With r²SCAN+U+rVV10 shifted to the HSE06 gap, we obtain for PbFeBrCl₄ in #2 a theoretical excess of the optical onset over the energy gap of 0.08 eV, a direct optical absorption onset E_onset at 10 μm⁻¹ of 3.04 eV, a coefficient of direct absorption for 589 nm light of 0.00 per μm and a photovoltaic efficiency limit of a 0.5 μm film from direct optical transitions of 7.4 %. Calculations on Ba₂Np₃S₈ in #12 with r²SCAN+rVV10 shifted to the HSE06 gap yield a theoretical excess of the optical onset over the energy gap of 0.13 eV, a direct optical absorption onset E_onset at 10 μm⁻¹ of 2.43 eV, a coefficient of direct absorption for 589 nm light of 0.00 per μm and a photovoltaic efficiency limit of a 0.5 μm film from direct optical transitions of 16.0 %. Calculations on ordered CuGa₀.₅Al₀.₅Te₂ in #82 with r²SCAN+rVV10 shifted to the HSE06 gap yield a theoretical excess of the optical onset over the energy gap of 0.19 eV, a direct optical absorption onset E_onset at 10 μm⁻¹ of 2.33 eV, a coefficient of direct absorption for 589 nm light of 4.1 per μm and a photovoltaic efficiency limit of a 0.5 μm film from direct optical transitions of 23.8 %. With r²SCAN shifted to the HSE06 gap, we obtain for Ca7RhN6 in Ibam a theoretical excess of the optical onset over the energy gap of 0.02 eV, a direct optical absorption onset E_onset at 10 μm⁻¹ of 1.33 eV, a coefficient of direct absorption for 589 nm light of 11 per μm and a photovoltaic efficiency limit of a 0.5 μm film from direct optical transitions of 32.5 %. With r²SCAN shifted to the HSE06 gap, we obtain for K₂MgPu₃O₁₂ in #2 a theoretical excess of the optical onset over the energy gap of 0.00 eV, a coefficient of direct absorption for 589 nm light of 0.00 per μm and a photovoltaic efficiency limit of a 0.5 μm film from direct optical transitions of 12.2 %. Calculations on AgScSeS in #160 with r²SCAN shifted to the HSE06 gap yield a theoretical excess of the optical onset over the energy gap of 0.82 eV, a direct optical absorption onset E_onset at 10 μm⁻¹ of 2.96 eV, a coefficient of direct absorption for 589 nm light of 0.00 per μm and a photovoltaic efficiency limit of a 0.5 μm film from direct optical transitions of 5.0 %. Calculations on Ba3Al2N4 in C2/c with r²SCAN shifted to the HSE06 gap yield a theoretical excess of the optical onset over the energy gap of 0.23 eV, a direct optical absorption onset E_onset at 10 μm⁻¹ of 2.84 eV, a coefficient of direct absorption for 589 nm light of 0.00 per μm and a photovoltaic efficiency limit of a 0.5 μm film from direct optical transitions of 11.7 %. With r²SCAN+rVV10 shifted to the HSE06 gap, we obtain for C₃₀H₂₄CoN₄O₁₄ in #2 a theoretical excess of the optical onset over the energy gap of 0.23 eV, a direct optical absorption onset E_onset at 10 μm⁻¹ of 3.26 eV, a coefficient of direct absorption for 589 nm light of 0.00 per μm and a photovoltaic efficiency limit of a 0.5 μm film from direct optical transitions of 5.8 %. With r²SCAN+U+rVV10 shifted to the HSE06 gap, we obtain for CsTlWCl₆ in #149 a theoretical excess of the optical onset over the energy gap of 0.00 eV, a direct optical absorption onset E_onset at 10 μm⁻¹ of 2.65 eV, a coefficient of direct absorption for 589 nm light of 0.00 per μm and a photovoltaic efficiency limit of a 0.5 μm film from direct optical transitions of 14.1 %. Calculations on Ba₃Al₂Sb₄ in #62 with r²SCAN+rVV10 shifted to the HSE06 gap yield a theoretical excess of the optical onset over the energy gap of 0.27 eV, a direct optical absorption onset E_onset at 10 μm⁻¹ of 1.97 eV, a coefficient of direct absorption for 589 nm light of 14 per μm and a photovoltaic efficiency limit of a 0.5 μm film from direct optical transitions of 23.0 %. Calculations on La₂AcPuO₈ in #10 with r²SCAN shifted to the HSE06 gap yield a theoretical excess of the optical onset over the energy gap of 0.32 eV, a direct optical absorption onset E_onset at 10 μm⁻¹ of 2.78 eV, a coefficient of direct absorption for 589 nm light of 0.043 per μm and a photovoltaic efficiency limit of a 0.5 μm film from direct optical transitions of 14.1 %. With r²SCAN+rVV10 shifted to the HSE06 gap, we obtain for NaAg₂SnCl₈ in #10 a theoretical excess of the optical onset over the energy gap of 0.13 eV, a direct optical absorption onset E_onset at 10 μm⁻¹ of 0.50 eV, a coefficient of direct absorption for 589 nm light of 11 per μm and a photovoltaic efficiency limit of a 0.5 μm film from direct optical transitions of 5.5 %. Calculations on K₂MnRh₂S₆ in #12 with r²SCAN shifted to the HSE06 gap yield a theoretical excess of the optical onset over the energy gap of 0.09 eV, a direct optical absorption onset E_onset at 10 μm⁻¹ of 1.74 eV, a coefficient of direct absorption for 589 nm light of 15 per μm and a photovoltaic efficiency limit of a 0.5 μm film from direct optical transitions of 27.9 %. Calculations on Sr3Cu2Fe2O5Se2 in I4/mmm with r²SCAN shifted to the HSE06 gap yield a theoretical excess of the optical onset over the energy gap of 0.21 eV, a direct optical absorption onset E_onset at 10 μm⁻¹ of 3.45 eV, a coefficient of direct absorption for 589 nm light of 0.79 per μm and a photovoltaic efficiency limit of a 0.5 μm film from direct optical transitions of 18.1 %. With r²SCAN+U shifted to the HSE06 gap, we obtain for BiMg₃₀NiO₃₂ in #47 a theoretical excess of the optical onset over the energy gap of 2.79 eV, a direct optical absorption onset E_onset at 10 μm⁻¹ of 5.42 eV, a coefficient of direct absorption for 589 nm light of 0.00 per μm and a photovoltaic efficiency limit of a 0.5 μm film from direct optical transitions of 3.2 %. With r²SCAN shifted to the HSE06 gap, we obtain for Li₂CaZrSe₄ in #10 a theoretical excess of the optical onset over the energy gap of 0.17 eV, a direct optical absorption onset E_onset at 10 μm⁻¹ of 2.76 eV, a coefficient of direct absorption for 589 nm light of 2.9 per μm and a photovoltaic efficiency limit of a 0.5 μm film from direct optical transitions of 26.2 %. With r²SCAN+rVV10 shifted to the HSE06 gap, we obtain for Sc₃SeI₄Cl₃ in #156 a theoretical excess of the optical onset over the energy gap of 0.14 eV, a direct optical absorption onset E_onset at 10 μm⁻¹ of 3.52 eV, a coefficient of direct absorption for 589 nm light of 0.00 per μm and a photovoltaic efficiency limit of a 0.5 μm film from direct optical transitions of 6.0 %. With r²SCAN+rVV10 shifted to the HSE06 gap, we obtain for Pb₂TcBr₈ in #12 a theoretical excess of the optical onset over the energy gap of 0.01 eV, a direct optical absorption onset E_onset at 10 μm⁻¹ of 2.26 eV, a coefficient of direct absorption for 589 nm light of 0.00 per μm and a photovoltaic efficiency limit of a 0.5 μm film from direct optical transitions of 17.7 %. With r²SCAN shifted to the HSE06 gap, we obtain for AgZr2TeO8 in C2/m a theoretical excess of the optical onset over the energy gap of 0.17 eV, a direct optical absorption onset E_onset at 10 μm⁻¹ of 2.27 eV, a coefficient of direct absorption for 589 nm light of 0.00 per μm and a photovoltaic efficiency limit of a 0.5 μm film from direct optical transitions of 15.7 %. Calculations on LiGeTe2 in P-1 with r²SCAN+rVV10 shifted to the HSE06 gap yield a theoretical excess of the optical onset over the energy gap of 0.44 eV, a direct optical absorption onset E_onset at 10 μm⁻¹ of 1.94 eV, a coefficient of direct absorption for 589 nm light of 12 per μm and a photovoltaic efficiency limit of a 0.5 μm film from direct optical transitions of 20.7 %. With r²SCAN+U+rVV10 shifted to the HSE06 gap, we obtain for NiFeCl₆ in #12 a theoretical excess of the optical onset over the energy gap of 0.71 eV, a direct optical absorption onset E_onset at 10 μm⁻¹ of 2.35 eV, a coefficient of direct absorption for 589 nm light of 5.0 per μm and a photovoltaic efficiency limit of a 0.5 μm film from direct optical transitions of 14.0 %. Calculations on Cs₂K₂IrO₄ in #12 with r²SCAN shifted to the HSE06 gap yield a theoretical excess of the optical onset over the energy gap of 0.04 eV, a direct optical absorption onset E_onset at 10 μm⁻¹ of 3.94 eV, a coefficient of direct absorption for 589 nm light of 0.00 per μm and a photovoltaic efficiency limit of a 0.5 μm film from direct optical transitions of 6.8 %. Calculations on VP₂H₈Br₆ in #87 with r²SCAN+rVV10 shifted to the HSE06 gap yield a theoretical excess of the optical onset over the energy gap of 0.35 eV, a direct optical absorption onset E_onset at 10 μm⁻¹ of 2.34 eV, a coefficient of direct absorption for 589 nm light of 0.90 per μm and a photovoltaic efficiency limit of a 0.5 μm film from direct optical transitions of 18.8 %. Calculations on Ca₃Sn₂S₇ in #55 with r²SCAN shifted to the HSE06 gap yield a theoretical excess of the optical onset over the energy gap of 0.42 eV, a direct optical absorption onset E_onset at 10 μm⁻¹ of 2.92 eV, a coefficient of direct absorption for 589 nm light of 3.0 per μm and a photovoltaic efficiency limit of a 0.5 μm film from direct optical transitions of 19.5 %.